Simulation summary

Si in place of Ga at the interface of Pd(001) on GaN(0001) (1.42×10¹⁴ per cm²) was studied in HSE06 hybrid DFT (remark: carriers limit the shift; a coarse k-mesh; a lone dopant may differ; an idealized interface; the same calculation in r2SCAN failed its lab check on Si and Ge), where its shift of the electron barrier (doped less clean) equals -0.68 eV.
In substituting for Si at the Al(001)/Si(001) interface (1.69×10¹⁴ cm⁻²) was studied in HSE06 hybrid DFT (remark: another sort of site lies lower; a lone dopant may differ; an idealized interface; the same calculation in r2SCAN failed its lab check), where its shift of the electron barrier (doped less clean) equals -0.02 eV.
S in place of Si at the interface of MoSi2(001) on Si(110) (0.8×10¹⁴ per cm²) was studied in r2SCAN meta-GGA (remark: an idealized interface; this method failed its lab check), where its shift of the electron barrier (doped less clean) equals -0.04 eV.
substitutional As on the Si site at the Ti$_{3}$SiC$_{2}$(0001)/4H-SiC(0001) interface (3.05×10¹⁴ cm⁻²) was studied in r2SCAN meta-GGA (remark: carriers limit the shift; a lone dopant may differ; an idealized interface; this method failed its lab check on Si and Ge), where its shift of the electron barrier (doped less clean) equals -0.49 eV.
Y$_{3}$Ge$_{5}$(0001)/Ge(111) interface with Sb substituted for Ge (1.2×10¹⁴ cm⁻²) was studied in r2SCAN meta-GGA (remark: the Fermi level reaches a band edge; an idealized interface; this method failed its lab check), where its shift of the electron barrier (doped less clean) equals -0.01 eV.
Within r2SCAN meta-GGA, P in place of Si at the interface of ZrSi2(010) on Si(001) (1.69×10¹⁴ per cm²) (remark: an idealized interface; this method failed its lab check) is found to have a shift of the electron barrier (doped less clean) of -0.05 eV.
substitutional Al on the Si site at the TiN(111)/4H-SiC(0001) interface (0.76×10¹⁴ cm⁻²) was studied in r2SCAN meta-GGA (remark: the Fermi level reaches a band edge; an idealized interface; this method failed its lab check on Si and Ge), where its shift of the electron barrier (doped less clean) equals 0.30 eV.